At the r2SCAN level, monoclinic Ca4 Cu1 in C2/m, monoclinic shows a minimum Cu–Cu interatomic distance of 2.48 angstrom and a nearest-neighbour Ca–Cu distance of 3.01 angstrom. At the r2SCAN level, monoclinic ordered RhSn₀.₂₅Ge₀.₇₅ in Pm, monoclinic shows a nearest-neighbour Rh–Ge distance of 2.46 angstrom and a nearest-neighbour Rh–Sn distance of 2.61 angstrom. At the r2SCAN level, Li3Ca2NbO6 in C2/m shows a nearest-neighbour Nb–O distance of 2.00 angstrom, a nearest-neighbour Li–O distance of 2.02 angstrom and a nearest-neighbour Ca–O distance of 2.31 angstrom. At the r2SCAN level, MgCd2O3 in Cc shows a nearest-neighbour Mg–O distance of 1.96 angstrom and a nearest-neighbour Cd–O distance of 2.19 angstrom. According to r2SCAN, triclinic Ag2 O4 P1 in P-1, triclinic has a nearest-neighbour P–O distance of 1.51 angstrom and a nearest-neighbour Ag–O distance of 2.11 angstrom. At the r2SCAN+U+rVV10 level, triclinic Cl3 F4 Fe1 in P-1, triclinic shows a nearest-neighbour Fe–F distance of 1.86 angstrom and a minimum Cl–Cl interatomic distance of 1.98 angstrom. According to r2SCAN, orthorhombic Ba4 Pd1 Pt3 in Pmm2, orthorhombic has a nearest-neighbour Pd–Pt distance of 2.83 angstrom, a minimum Pt–Pt interatomic distance of 2.91 angstrom and a nearest-neighbour Ba–Pt distance of 3.28 angstrom. According to r2SCAN+rVV10, monoclinic Au2 Ba1 Bi2 in P2₁/m, monoclinic has a nearest-neighbour Au–Bi distance of 2.79 angstrom and a nearest-neighbour Ba–Au distance of 3.37 angstrom. At the r2SCAN+rVV10 level, tetragonal Au1 Bi2 Y1 in I4/mmm, tetragonal shows a nearest-neighbour Au–Bi distance of 2.98 angstrom, a nearest-neighbour Y–Au distance of 3.20 angstrom and a minimum Bi–Bi interatomic distance of 3.24 angstrom. At the r2SCAN level, Ce5UN6 in C2/m shows a nearest-neighbour U–N distance of 2.32 angstrom and a nearest-neighbour Ce–N distance of 2.53 angstrom. At the r2SCAN+U level, α-Sr₂CrO₄ shows a nearest-neighbour Cr–O distance of 1.92 angstrom and a nearest-neighbour Sr–O distance of 2.51 angstrom. At the r2SCAN level, monoclinic Bi1 Ca1 O5 V1 in P2₁/c, monoclinic shows a nearest-neighbour V–O distance of 1.68 angstrom, a nearest-neighbour Bi–O distance of 2.11 angstrom and a nearest-neighbour Ca–O distance of 2.30 angstrom. According to r2SCAN+rVV10, Hg2CdTe3 in Cc has a nearest-neighbour Cd–Te distance of 2.82 angstrom and a nearest-neighbour Hg–Te distance of 2.82 angstrom. According to r2SCAN, tetragonal Al1 Ga5 Zn1 in P4/mmm, tetragonal has a nearest-neighbour Zn–Ga distance of 2.67 angstrom and a nearest-neighbour Ga–Al distance of 2.80 angstrom. At the r2SCAN level, cubic Os3 U1 in Pm-3m, cubic shows a nearest-neighbour U–Os distance of 2.83 angstrom. According to r2SCAN, RbBe4(BO3)3 in Pnma has a nearest-neighbour B–O distance of 1.34 angstrom, a nearest-neighbour Be–O distance of 1.58 angstrom and a nearest-neighbour Rb–O distance of 2.99 angstrom.